Simulation summary

FrAuBr3 (No. 139) was studied in HSE, where its calculated bandgap energy equals 0.87 eV.
Within r²SCAN, La2Ti4O11 (No. 15) is found to have a F_vib(50 K) of 68 meV/atom, a F_vib(100 K) of 66 meV/atom, a F_vib(200 K) of 57 meV/atom, a F_vib(298 K) of 41 meV/atom, a F_vib(600 K) of -43 meV/atom and a F_vib(1000 K) of -211 meV/atom.
CdPb3SSeTe2 (No. 8) was studied in r²SCAN, where its calculated bandgap energy equals 1.09 eV.
Li2AcAlO4 (No. 121) was studied in r²SCAN, where its Al 3p PDOS per atom integrated over occupied states equals 0.7, its occupied Al 3p band centre relative to the VBM equals -2.59 eV, its Ac 6d PDOS per atom integrated over occupied states equals 1.2, its occupied Ac 6d band centre relative to the VBM equals -2.19 eV, its Ac 5f PDOS per atom integrated over occupied states equals 0.5 and its occupied Ac 5f band centre relative to the VBM equals -1.77 eV.